Computed values

We ran r2SCAN on the copper indium sulfide Cu2InS3 [Fdd2] (remark: metallic, and in good metals electrons carry most of the heat) and found that its bulk over shear modulus is 3.03, its longitudinal sound speed is 4.88 km/s, its transverse sound speed is 2.34 km/s, its mean sound speed is 2.63 km/s, its Debye temperature is 289 K and its minimum lattice thermal conductivity is 0.73 W/(m K). We ran r²SCAN+rVV10 on C18H20N6O10 [C2] and found that its bulk over shear modulus is 2.52, its longitudinal sound speed is 4.19 km/s, its transverse sound speed is 2.14 km/s, its mean sound speed is 2.39 km/s, its Debye temperature is 341 K and its minimum lattice thermal conductivity is 1.1 W/(m K). We ran r2SCAN on Sr6In5Al [Cmmm] (remark: metallic, and in good metals electrons carry most of the heat) and found that its bulk over shear modulus is 1.55, its longitudinal sound speed is 3.49 km/s, its transverse sound speed is 2.06 km/s, its mean sound speed is 2.28 km/s, its Debye temperature is 212 K and its minimum lattice thermal conductivity is 0.41 W/(m K). We ran r2SCAN on the vanadium oxide V2O5 [Cc] and found that its bulk over shear modulus is 1.32, its longitudinal sound speed is 4.54 km/s, its transverse sound speed is 2.79 km/s, its mean sound speed is 3.08 km/s, its Debye temperature is 385 K and its minimum lattice thermal conductivity is 1.0 W/(m K). When the lanthanum zirconium telluride LaZrTe3 [C2/m] is calculated with r²SCAN+rVV10 (remark: metallic, and in good metals electrons carry most of the heat), the bulk over shear modulus is 1.68, the longitudinal sound speed is 3.65 km/s, the transverse sound speed is 2.10 km/s, the mean sound speed is 2.34 km/s, the Debye temperature is 221 K and the minimum lattice thermal conductivity is 0.44 W/(m K). We ran r2SCAN on the titanium vanadium nitride TiV3N4 [Pm-3m] (remark: metallic, and in good metals electrons carry most of the heat) and found that its bulk over shear modulus is 1.76, its longitudinal sound speed is 9.20 km/s, its transverse sound speed is 5.23 km/s, its mean sound speed is 5.82 km/s, its Debye temperature is 829 K and its minimum lattice thermal conductivity is 2.5 W/(m K). When ordered MgTe0.5Se0.5 [R3m] is calculated with r²SCAN+rVV10, the bulk over shear modulus is 2.90, the longitudinal sound speed is 4.21 km/s, the transverse sound speed is 2.05 km/s, the mean sound speed is 2.30 km/s, the Debye temperature is 221 K and the minimum lattice thermal conductivity is 0.48 W/(m K). We ran r2SCAN on Sr5ZnGa2 [I4/mcm] (remark: metallic, and in good metals electrons carry most of the heat) and found that its bulk over shear modulus is 1.98, its longitudinal sound speed is 3.26 km/s, its transverse sound speed is 1.79 km/s, its mean sound speed is 2.00 km/s, its Debye temperature is 180 K and its minimum lattice thermal conductivity is 0.35 W/(m K).